Simulation summary

InGaZnO4 (IGZO) (P2/m), Mg-vacancy pair (MgZn–VIn), alloy with ordered site occupancy / r2SCAN (remark: Mg_Zn–v_In(-2) can rearrange into a lower defect; Mg_Zn–v_In can rearrange into a lower defect) / complex binding energy (positive if bound) for (Mg(Zn)-V(In)) (q = -2) formed from Mg(Zn) (q = 0) + V(In) (q = -2) -0.09 eV
α-alumina, Hf-La pair (HfAl–LaAl) / HSE06 / complex binding energy (positive if bound) for (Hf(Al)-La(Al)) (q = +2) formed from Hf(Al) (q = +1) + La(Al) (q = +1) 0.09 eV / complex binding energy (positive if bound) for (Hf(Al)-La(Al)) (q = +1) formed from Hf(Al) (q = +1) + La(Al) (q = 0) 0.41 eV / complex binding energy (positive if bound) for (Hf(Al)-La(Al)) (q = 0) formed from Hf(Al) (q = 0) + La(Al) (q = 0) 0.56 eV / complex binding energy (positive if bound) for (Hf(Al)-La(Al)) (q = -1) formed from Hf(Al) (q = -1) + La(Al) (q = 0) 0.63 eV
4H-SiC (P63mc), B on C's site next to a vacancy of Si / HSE06 (remark: B_C–v_Si(0) can rearrange into a lower defect; B_C–v_Si can rearrange into a lower defect; v_Si can rearrange into a lower defect) / complex binding energy (positive if bound) for neutral defects 1.91 eV
wurtzite gallium nitride, P-N pair (P(N)–N(i)) / HSE06 / complex binding energy (positive if bound) for Fermi energy at mid-gap 0.09 eV / complex binding energy (positive if bound) for Fermi energy at the conduction band edge 0.04 eV / complex binding energy (positive if bound) for neutral defects 0.28 eV